| formula | space group | theory | result |
|---|---|---|---|
| Cs2SeCl6 | Fm-3m | r²SCAN+rVV10 | mean on site force constant (Cs) 30 N/m; mean on site force constant (Se) 204 N/m; mean on site force constant (Cl) 57 N/m |
| GaMgN | No. 129 | DFT-r2SCAN | mean on site force constant (Mg) 126 N/m; mean on site force constant (Ga) 162 N/m; mean on site force constant (N) 207 N/m |
| O4SiZn2 | No. 122 | DFT-r2SCAN | mean on site force constant (Zn) 183 N/m; mean on site force constant (Si) 708 N/m; mean on site force constant (O) 303 N/m |
| RbTaCl6 | C2/c | r²SCAN+rVV10 | mean on site force constant (Rb) 18 N/m; mean on site force constant (Ta) 315 N/m; mean on site force constant (Cl) 94 N/m |
| O6RuTeZn | No. 102 | DFT-r2SCAN | mean on site force constant (Zn) 162 N/m; mean on site force constant (Ru) 520 N/m; mean on site force constant (Te) 576 N/m; mean on site force constant (O) 229 N/m |
| Be2O5Sr3 | No. 14 | DFT-r2SCAN | mean on site force constant (Sr) 130 N/m; mean on site force constant (Be) 316 N/m; mean on site force constant (O) 197 N/m |
| FFeO3Te | No. 14 | r²SCAN+U | mean on site force constant (Fe) 269 N/m; mean on site force constant (Te) 443 N/m; mean on site force constant (O) 215 N/m; mean on site force constant (F) 109 N/m |
| AsP4Y | No. 11 | DFT-r2SCAN | mean on site force constant (Y) 119 N/m; mean on site force constant (As) 153 N/m; mean on site force constant (P) 202 N/m |
| 2H-CSi | No. 186 | DFT-r2SCAN | mean on site force constant (Si) 420 N/m; mean on site force constant (C) 405 N/m |
| C2FKO6Pb2 | No. 194 | r²SCAN+rVV10 | mean on site force constant (K) 62 N/m; mean on site force constant (Pb) 93 N/m; mean on site force constant (C) 866 N/m; mean on site force constant (O) 367 N/m; mean on site force constant (F) 52 N/m |
| CaMgSe2 | No. 123 | DFT-r2SCAN | mean on site force constant (Ca) 104 N/m; mean on site force constant (Mg) 34 N/m; mean on site force constant (Se) 85 N/m |
| CuGeO3 | No. 14 | DFT-r2SCAN | mean on site force constant (Cu) 221 N/m; mean on site force constant (Ge) 446 N/m; mean on site force constant (O) 260 N/m |
| As2CaO8Zr | No. 119 | DFT-r2SCAN | mean on site force constant (Ca) 188 N/m; mean on site force constant (Zr) 287 N/m; mean on site force constant (As) 790 N/m; mean on site force constant (O) 272 N/m |
| delafossite AgScO2 | R-3m | DFT-r2SCAN | mean on site force constant (Ag) 129 N/m; mean on site force constant (Sc) 238 N/m; mean on site force constant (O) 192 N/m |
| NaNb3O8 | No. 59 | DFT-r2SCAN | mean on site force constant (Na) 34 N/m; mean on site force constant (Nb) 583 N/m; mean on site force constant (O) 237 N/m |
| Zn3MoN4 | Pmn21 | DFT-r2SCAN | mean on site force constant (Zn) 140 N/m; mean on site force constant (Mo) 677 N/m; mean on site force constant (N) 263 N/m |
| AsSiTe3 | No. 148 | r²SCAN+rVV10 | mean on site force constant (Si) 202 N/m; mean on site force constant (As) 64 N/m; mean on site force constant (Te) 90 N/m |
| ordered Cs2K0.5Li0.5FeF6 | No. 166 | r²SCAN+U | mean on site force constant (Cs) 32 N/m; mean on site force constant (K) 69 N/m; mean on site force constant (Li) 58 N/m; mean on site force constant (Fe) 350 N/m; mean on site force constant (F) 91 N/m |
| S5Sm2Th | No. 62 | DFT-r2SCAN | mean on site force constant (Sm) 103 N/m; mean on site force constant (Th) 206 N/m; mean on site force constant (S) 107 N/m |
| Gd3InO6 | Cmc21 | DFT-r2SCAN | mean on site force constant (Gd) 221 N/m; mean on site force constant (In) 296 N/m; mean on site force constant (O) 161 N/m |
| Ag6F12Mg | No. 148 | DFT-r2SCAN | mean on site force constant (Ag) 135 N/m; mean on site force constant (Mg) 168 N/m; mean on site force constant (F) 69 N/m |
| Ba4Mn3TiO12 | R-3m | r²SCAN+U | mean on site force constant (Ba) 113 N/m; mean on site force constant (Mn) 438 N/m; mean on site force constant (Ti) 255 N/m; mean on site force constant (O) 179 N/m |
| FeMg2O6Ru | No. 146 | r²SCAN+U | mean on site force constant (Mg) 171 N/m; mean on site force constant (Fe) 235 N/m; mean on site force constant (Ru) 561 N/m; mean on site force constant (O) 214 N/m |
| β-FeP4 | No. 15 | DFT-r2SCAN | mean on site force constant (Fe) 318 N/m; mean on site force constant (P) 247 N/m |